DFT results

Crystal & Method & Remark & Sheet electron density [10¹²/cm²] & Average potential barrier height [eV] & Minimum nitride-plane buckling [Å] & Depth of the two-dimensional electron gas [Å] & Subband energy separation [eV] \\
\hline
+0%-strained GaN channel containing indium in plane 2, under an 11 ML aluminum nitride barrier capped with NbC & LDA & planes in order from the GaN & 21.1 & 2.13 & 0.55 & 3.46 & 0.838 \\